First-principles data

Calculations on Ag₂In₂Bi (No. 156) with PBEsol yield a volume of the unit cell of 242.4 Å³ and a number of formula units Z of 2. With LDA, we obtain for Mg₂AuAg (No. 123) a unit-cell volume (4 atoms) of 67.05 Å³ and a volume per atom of 16.76 Å³. With HSE06, we obtain for cubic boron antimonide a unit cell volume of 142.7 Å³ and a number of atoms in the cell of 8. Calculations on Li2InGaS4 (I-4) with optB88-vdW yield a volume of the unit cell of 348.2 Å³ and a number of atoms in the cell of 16. Calculations on ThI₂Br₂ (No. 12) with r2SCAN+D4 yield a volume of the conventional unit cell of 814.0 Å³, a number of formula units Z of 4 and a volume per atom of 40.70 Å³. Calculations on Al₃P₂As (No. 156) with PBEsol yield a unit-cell volume of 127.5 Å³ and a number of atoms in the cell of 6. With WC, we obtain for Sn₂SSe (No. 141) a volume of the unit cell of 399.6 Å³ and a number of atoms in the cell of 16. With r²SCAN, we obtain for RbKH2Cl4 (I422) a unit-cell volume of 399.5 Å³ and a number of formula units Z of 2.